Simulation summary

- SrCaMgSbP in Cmc2₁: r2SCAN+rVV10 electron DOS mass mde 0.57 mₑ, effective density of states for electrons at T = 300 K 1.1e+19 cm^-3, energy of the next conduction band above the lowest one 0.59 eV, hole effective mass mh* 0.65 mₑ, mh* (DOS) 1.2 mₑ, valence-band effective DOS at 300 K 3.4e+19 cm^-3
- Tl2ScNpS4 in P2/m: r2SCAN+rVV10 electron DOS mass mde 1.2 mₑ, effective density of states for electrons at T = 300 K 3.1e+19 cm^-3, ΔE to next CB (same spin) 0.07 eV, hole effective mass mh* 0.61 mₑ, mh* (DOS) 1.7 mₑ, valence-band effective DOS at 300 K 5.7e+19 cm^-3
- C₁₀H₁₂Cl₂N₄O₂Zn in P1̄: r2SCAN+rVV10 electron DOS mass mde 14 mₑ, effective density of states for electrons at T = 300 K 1.3e+21 cm^-3, energy of the next conduction band above the lowest one 0.14 eV, hole effective mass mh* 13 mₑ, mh* (DOS) 11 mₑ, valence-band effective DOS at 300 K 9.2e+20 cm^-3
- CsK₄Cl₅ in Immm: r2SCAN+rVV10 electron DOS mass mde 0.45 mₑ, effective density of states for electrons at T = 300 K 7.5e+18 cm^-3, energy of the next conduction band above the lowest one 0.82 eV, hole effective mass mh* 1.3 mₑ, mh* (DOS) 5.5 mₑ, valence-band effective DOS at 300 K 3.2e+20 cm^-3
- K2NaInBr6 in P21/c: r2SCAN+rVV10 electron DOS mass mde 0.64 mₑ, effective density of states for electrons at T = 300 K 1.3e+19 cm^-3, energy of the next conduction band above the lowest one 0.48 eV, hole effective mass mh* 8.0 mₑ, mh* (DOS) 18 mₑ, valence-band effective DOS at 300 K 1.9e+21 cm^-3
- ZnFeSnO₄ in Imma: r2SCAN+U electron DOS mass mde 0.28 mₑ, effective density of states for electrons at T = 300 K 3.7e+18 cm^-3, ΔE to next CB (same spin) 2.55 eV, hole effective mass mh* 11 mₑ, mh* (DOS) 12 mₑ, valence-band effective DOS at 300 K 1.1e+21 cm^-3
- K3TiBr7 in Cm: r2SCAN+rVV10 electron DOS mass mde 6.4 mₑ, effective density of states for electrons at T = 300 K 4.1e+20 cm^-3, energy of the next conduction band above the lowest one 0.00 eV, hole effective mass mh* 1.6 mₑ, mh* (DOS) 7.5 mₑ, valence-band effective DOS at 300 K 5.2e+20 cm^-3
- CsCmTe₂ in R3̄m: r2SCAN+rVV10 electron DOS mass mde 0.88 mₑ, effective density of states for electrons at T = 300 K 2.1e+19 cm^-3, ΔE to next CB (same spin) 0.24 eV, hole effective mass mh* 0.66 mₑ, mh* (DOS) 1.0 mₑ, valence-band effective DOS at 300 K 2.6e+19 cm^-3
- Ba₄RhO₆ in R3̄c: DFT-r2SCAN electron DOS mass mde 12 mₑ, effective density of states for electrons at T = 300 K 1e+21 cm^-3, ΔE to next CB (same spin) 0.00 eV, hole effective mass mh* 2.8 mₑ, mh* (DOS) 2.9 mₑ, valence-band effective DOS at 300 K 1.2e+20 cm^-3
- Zn₄OS₃ in P4̄3m: DFT-r2SCAN electron DOS mass mde 0.20 mₑ, effective density of states for electrons at T = 300 K 2.3e+18 cm^-3, energy of the next conduction band above the lowest one 2.11 eV, hole effective mass mh* 0.95 mₑ, mh* (DOS) 2.7 mₑ, valence-band effective DOS at 300 K 1.1e+20 cm^-3
- RbLiLa₂O₄ in Cmcm: DFT-r2SCAN electron DOS mass mde 1.1 mₑ, effective density of states for electrons at T = 300 K 2.8e+19 cm^-3, energy of the next conduction band above the lowest one 0.08 eV, hole effective mass mh* 4.9 mₑ, mh* (DOS) 18 mₑ, valence-band effective DOS at 300 K 1.9e+21 cm^-3
- lithium tantalate in R3m: DFT-r2SCAN electron DOS mass mde 2.9 mₑ, effective density of states for electrons at T = 300 K 1.2e+20 cm^-3, energy of the next conduction band above the lowest one 0.00 eV, hole effective mass mh* 1.9 mₑ, mh* (DOS) 1.8 mₑ, valence-band effective DOS at 300 K 6.3e+19 cm^-3
- Na4UO5 in I4/m: DFT-r2SCAN electron DOS mass mde 45 mₑ, effective density of states for electrons at T = 300 K 7.7e+21 cm^-3, energy of the next conduction band above the lowest one 0.52 eV, hole effective mass mh* 3.7 mₑ, mh* (DOS) 5.7 mₑ, valence-band effective DOS at 300 K 3.4e+20 cm^-3
- CuH₁₀C₁₀P₂O₂I in C2: r2SCAN+rVV10 electron DOS mass mde 5.3 mₑ, effective density of states for electrons at T = 300 K 3e+20 cm^-3, energy of the next conduction band above the lowest one 0.18 eV, hole effective mass mh* 1.6 mₑ, mh* (DOS) 3.9 mₑ, valence-band effective DOS at 300 K 1.9e+20 cm^-3
- LiYAs₂O₇ in C2: DFT-r2SCAN electron DOS mass mde 0.55 mₑ, effective density of states for electrons at T = 300 K 1e+19 cm^-3, energy of the next conduction band above the lowest one 2.29 eV, hole effective mass mh* 4.1 mₑ, mh* (DOS) 4.4 mₑ, valence-band effective DOS at 300 K 2.4e+20 cm^-3
- RbTiF₄ in P4/mbm: r2SCAN+U electron DOS mass mde 27 mₑ, effective density of states for electrons at T = 300 K 3.6e+21 cm^-3, ΔE to next CB (same spin) 0.00 eV, hole effective mass mh* 23 mₑ, mh* (DOS) 31 mₑ, valence-band effective DOS at 300 K 4.4e+21 cm^-3
- C₄H₁₂Cl₂PdS₂ in P2₁/c: r2SCAN+rVV10 electron DOS mass mde 3.2 mₑ, effective density of states for electrons at T = 300 K 1.4e+20 cm^-3, energy of the next conduction band above the lowest one 0.02 eV, hole effective mass mh* 32 mₑ, mh* (DOS) 26 mₑ, valence-band effective DOS at 300 K 3.3e+21 cm^-3
- Ce₃AlVS₇ in P6₃: DFT-r2SCAN electron DOS mass mde 41 mₑ, effective density of states for electrons at T = 300 K 6.6e+21 cm^-3, ΔE to next CB (same spin) 0.00 eV, mh* (DOS) 32 mₑ, valence-band effective DOS at 300 K 4.5e+21 cm^-3, ΔE to next VB (same spin) 0.00 eV
- Li₂PHSe₄ in Pmn2₁: DFT-r2SCAN electron DOS mass mde 1.2 mₑ, effective density of states for electrons at T = 300 K 3.3e+19 cm^-3, energy of the next conduction band above the lowest one 0.00 eV, hole effective mass mh* 1.2 mₑ, mh* (DOS) 1.2 mₑ, valence-band effective DOS at 300 K 3.5e+19 cm^-3
- ScMoO4F in C2/m: DFT-r2SCAN electron DOS mass mde 3.0 mₑ, effective density of states for electrons at T = 300 K 1.3e+20 cm^-3, energy of the next conduction band above the lowest one 0.18 eV, hole effective mass mh* 4.7 mₑ, mh* (DOS) 8.9 mₑ, valence-band effective DOS at 300 K 6.7e+20 cm^-3
- Zn₂PaPuO₈ in Cmmm: DFT-r2SCAN electron DOS mass mde 3.5 mₑ, effective density of states for electrons at T = 300 K 1.6e+20 cm^-3, ΔE to next CB (same spin) 0.01 eV, spin splitting between the conduction band edges 0.17 eV, hole effective mass mh* 1.9 mₑ, mh* (DOS) 4.2 mₑ
- TlAgSe in Pnma: DFT-r2SCAN electron DOS mass mde 0.77 mₑ, effective density of states for electrons at T = 300 K 1.7e+19 cm^-3, energy of the next conduction band above the lowest one 0.00 eV, hole effective mass mh* 0.70 mₑ, mh* (DOS) 1.2 mₑ, valence-band effective DOS at 300 K 3.4e+19 cm^-3
- Fr₂SnAt₂Cl₂ in I4/mmm: r2SCAN+rVV10 electron DOS mass mde 0.79 mₑ, effective density of states for electrons at T = 300 K 1.8e+19 cm^-3, energy of the next conduction band above the lowest one 0.00 eV, hole effective mass mh* 0.36 mₑ, mh* (DOS) 0.97 mₑ, valence-band effective DOS at 300 K 2.4e+19 cm^-3
- K₄LaTb₃Se₈ in R3̄m: r2SCAN+rVV10 electron DOS mass mde 1.1 mₑ, effective density of states for electrons at T = 300 K 2.8e+19 cm^-3, energy of the next conduction band above the lowest one 0.00 eV, hole effective mass mh* 0.78 mₑ, mh* (DOS) 1.5 mₑ, valence-band effective DOS at 300 K 4.6e+19 cm^-3
- Cs₂RbSb₂Br₉ in P3̄m1: r2SCAN+rVV10 electron DOS mass mde 0.66 mₑ, effective density of states for electrons at T = 300 K 1.4e+19 cm^-3, energy of the next conduction band above the lowest one 0.28 eV, hole effective mass mh* 0.94 mₑ, mh* (DOS) 2.2 mₑ, valence-band effective DOS at 300 K 8.1e+19 cm^-3
- CsEuBrCl₂ in P4/mbm: r2SCAN+rVV10 electron DOS mass mde 0.75 mₑ, effective density of states for electrons at T = 300 K 1.6e+19 cm^-3, ΔE to next CB (same spin) 0.00 eV, spin splitting between the conduction band edges 0.19 eV, hole effective mass mh* 16 mₑ, mh* (DOS) 13 mₑ
- K₃Cu₃P₂ in R3̄m: DFT-r2SCAN electron DOS mass mde 1.2 mₑ, effective density of states for electrons at T = 300 K 3.2e+19 cm^-3, energy of the next conduction band above the lowest one 1.20 eV, hole effective mass mh* 1.3 mₑ, mh* (DOS) 2.5 mₑ, valence-band effective DOS at 300 K 9.9e+19 cm^-3
- Cs3Pr2YSe6 in C2/m: r2SCAN+rVV10 electron DOS mass mde 1.2 mₑ, effective density of states for electrons at T = 300 K 3.4e+19 cm^-3, energy of the next conduction band above the lowest one 0.45 eV, hole effective mass mh* 0.84 mₑ, mh* (DOS) 1.5 mₑ, valence-band effective DOS at 300 K 4.7e+19 cm^-3
- titanium(III) fluoride in C2/c: r2SCAN+U electron DOS mass mde 2.5 mₑ, effective density of states for electrons at T = 300 K 1e+20 cm^-3, ΔE to next CB (same spin) 0.36 eV, spin splitting between the conduction band edges 0.69 eV, hole effective mass mh* 15 mₑ, mh* (DOS) 14 mₑ
- TlPbNdBr6 in P-31c: r2SCAN+rVV10 electron DOS mass mde 5.2 mₑ, effective density of states for electrons at T = 300 K 3e+20 cm^-3, energy of the next conduction band above the lowest one 0.00 eV, hole effective mass mh* 1.0 mₑ, mh* (DOS) 0.96 mₑ, valence-band effective DOS at 300 K 2.4e+19 cm^-3
- Mg₂OSe in Pmmn: DFT-r2SCAN electron DOS mass mde 0.27 mₑ, effective density of states for electrons at T = 300 K 3.4e+18 cm^-3, energy of the next conduction band above the lowest one 0.06 eV, hole effective mass mh* 0.65 mₑ, mh* (DOS) 2.7 mₑ, valence-band effective DOS at 300 K 1.1e+20 cm^-3
- RbLi(BH₄)₂ in Cmc2₁: DFT-r2SCAN electron DOS mass mde 0.68 mₑ, effective density of states for electrons at T = 300 K 1.4e+19 cm^-3, energy of the next conduction band above the lowest one 0.97 eV, hole effective mass mh* 8.9 mₑ, mh* (DOS) 15 mₑ, valence-band effective DOS at 300 K 1.4e+21 cm^-3